formula; symmetry; functional; result
Sc2Ti4O9; No. 165; DFT-r2SCAN; unit-cell volume (30 atoms) 325.2 Å³
Hf4CdIn10Al; No. 99; r²SCAN+rVV10; "unit-cell volume (16 atoms) 338.7 Å³; volume per atom 21.17 Å³"
Cu2InSb2; P-3m1; DFT-HSE06; "unit-cell volume (Z = 1) 111.3 Å³; volume per atom 22.26 Å³"
RhPt2Cu5; No. 139; r²SCAN+rVV10; "unit-cell volume 203.0 Å³; number of formula units Z 2"
La2Ir3CuGa4; No. 115; DFT-PBEsol; unit-cell volume (10 atoms) 184.3 Å³
Fe3Al7Ge3; No. 194; DFT-PBE; "unit-cell volume 374.4 Å³; number of atoms in the cell 26; volume per atom 14.40 Å³"
Ba3SrIr2O9; No. 164; PET-OMat-S (machine-learned potential); "unit-cell volume 244.1 Å³; number of formula units Z 1"
Li2FeAlO4; No. 20; r²SCANh; "unit-cell volume 348.5 Å³; number of atoms in the cell 32"
CaDy2Te4; No. 10; DFT-r2SCAN; unit-cell volume (Z = 1) 243.0 Å³
CdScSbTe; No. 160; DFT-HSE06; "unit-cell volume (hexagonal axes, 12 atoms) 427.5 Å³; volume per atom 35.62 Å³"
As2Se3; Pbcn; DFT-r2SCAN; "unit-cell volume 651.4 Å³; number of formula units Z 4; volume per atom 32.57 Å³"
ScHf2Ta3C6; C2/m; DFT-r2SCAN; unit-cell volume (24 atoms) 280.8 Å³